Computed values

r2SCAN predicts that LiMnNiSn (space group F-43m) has a unit cell volume of 227.0 Å³, a number of formula units Z of 4 and a volume per atom of 14.19 Å³. r2SCAN gives BaGeSb (space group P-6m2) a unit cell volume of 99.68 Å³, a number of atoms in the cell of 3 and a volume per atom of 33.23 Å³. r²SCAN+SOC predicts that LaGa6Pd (space group P4/mmm) has a unit cell volume (8 atoms) of 151.6 Å³. MEAM (force field) predicts that Fe<sub>2</sub>Pt (space group I4<sub>1</sub>/amd) has a unit cell volume (Z = 8) of 309.2 Å³.